DFT results

We ran HSE06 with spin–orbit coupling on AgGe2As3 (Cc) and found that its undoped conductivity over relaxation time (third, 300 K) is 3.8 ×10¹⁸ per Ω m s, its undoped conductivity over relaxation time (third, 600 K) is 5.6 ×10¹⁸ per Ω m s and its undoped conductivity over relaxation time (third, 900 K) is 7.8 ×10¹⁸ per Ω m s.
When KClO3 (Pnma) is calculated with r2SCAN shifted to the HSE06 gap, the refractive index at long wavelengths is 1.57, the electronic permittivity is 2.47, the refractive index at 589 nm is 1.59, the birefringence at long wavelengths is 0.104, the birefringence at 589 nm is 0.109 and the Abbe number is 58. As measured, KClO3 (P21/m) has a size of the birefringence of 0.115 (at 589 nm). As measured, KClO3 (monoclinic, P21/m) has a refractive index of 1.409 (at 589 nm, lower of two listed indices).
We ran r2SCAN+rVV10 on Ca6Se5S (C2/m) and found that its distance to the next valence band is 0.00 eV.
We ran r2SCAN on CaLaAuCu (Amm2) (fixed CaLaPdCu cell) and found that its mean distance to the nearest neighbour is 2.896 Å and its mean distance from the Au site to its 9 nearest neighbours is 3.013 Å.
We ran r2SCAN+rVV10 on Li2MgSiTe4 (I-42m) and found that its energy of formation is -0.72 eV/atom.
We ran r2SCAN on a W_{Hf}-H_{i} pair in HfZrO4 (Pc) (modeled as an ordered alloy) (remark: some electrons of W_Hf–H_i(-3) may be the host's own) and found that its metastable transition level above valence band (-3/-4) is 4.67 eV.
When CrCoAs (Pnma) is calculated with r2SCAN with spin–orbit coupling, the spin magnetisation is 0.29 T.
When GaAlPSb (P-4m2) (pressure: 4.5 GPa) is calculated with PBEsol, the lowest optical phonon at the zone centre (negative if imaginary) is 49.52 cm⁻¹, the mean lattice thermal conductivity at 300 K is 17.93 W/(m K), the lattice thermal conductivity across the c axis at 300 K is 20.72 W/(m K), the lattice thermal conductivity along the c axis at 300 K is 12.36 W/(m K) and the mean lattice thermal conductivity at 300 K with a single isotope of each element is 18.29 W/(m K).
When Sc3AsS (Pnma) is calculated with r2SCAN, the bulk modulus is 88 GPa.
When the (110) surface of Rh8Ni (I4/mmm) (5.6 Å film) is calculated with r2SCAN+rVV10, the density of states within about 0.2 eV of the Fermi level is 1.502 states/eV per atom.
When AcAu3Si (I4mm) is calculated with r2SCAN, the field gradient Vzz (Ac) is -0.95 ×10²¹ V/m², the field gradient's asymmetry (Ac) is 0.00 and the field gradient's asymmetry (Si) is 0.00.
We ran r2SCAN+U on Ruddlesden-Popper Sr2MnO4 (600 K) and found that its frequency below which heat is carried (50%) is 88 cm-1 and its frequency below which heat is carried (90%) is 377 cm-1.
When Ta0.6Ge0.4O2.3 deposited on 4H-SiC is calculated with r2SCAN with hybrid band edges (remark: a learned potential made the glass; this method failed a lab check: barrier for electrons), the electron barrier is 0.631 eV.
We ran r2SCAN on SrCuMg30O32 (P4/mmm) and found that its energy above hull is 50 meV/atom, its cohesive energy is 5.17 eV/atom and its density is 3.77 g/cm³.
We ran r2SCAN on Ta5NbIr2 (P-4m2) and found that its nearest neighbours (Ta–Nb) is 2.56 Å, its nearest neighbours (Ta–Ta) is 2.57 Å and its nearest neighbours (Ta–Ir) is 2.86 Å.
When Li4Yb3Ge2N6 (C2/m) is calculated with r2SCAN, the field gradient Vzz (Li) is 0.19 ×10²¹ V/m², the field gradient's asymmetry (Li) is 0.16, the quadrupole coupling size (Li) is 0.185 MHz, the highest NQR line (Li) is 0.093 MHz, the field gradient Vzz (Ge) is -10.9 ×10²¹ V/m² and the field gradient's asymmetry (Ge) is 0.92.